Simulation summary

## HfSnSe₃Te (P3m1)
optB88-vdW results
DOS within ~0.2 eV of EF: 0.116 states/eV per atom
Hill shear modulus: 17.53 GPa
E_Hill: 44.36 GPa
C11: 93.94 GPa
C12: 26.16 GPa
C13: 12.72 GPa

## Ta₃V₂CN₄ (P3m1)
r²SCAN+SOC results
enthalpy of formation: -1.09 eV/atom